DFT results

orthorhombic MnRhPdCu in Pma2, no. 28 / r2SCAN / magnetic moment per atom 0.00 μB per atom